Simulation summary

Within r2SCAN meta-GGA, Ba2MgSeO6 (Fm-3m) (at 300 K) is found to have a cutoff frequency for 50% of the phonon heat transport in 100 nm grains of 85 cm^-1 and a cutoff frequency for 90% of the phonon heat transport in 100 nm grains of 218 cm^-1. Within AM05, tungsten gallium carbide (W2GaC) (P63/mmc) (at 4.5 GPa) is found to have a density of states N(E) averaged over approximately EF ± 0.2 eV of 0.510 states/eV per atom.